Calculated properties

bismuth aluminum selenide BiAlSe₂ (space group R3̄m) | r2SCAN meta-GGA | unit cell volume (hexagonal axes, 12 atoms) 301.7 Å³
Nb5Te2Br8 (space group C2/m) | r2SCAN+D4 | unit cell volume 1546 Å³ | number of atoms in the cell 60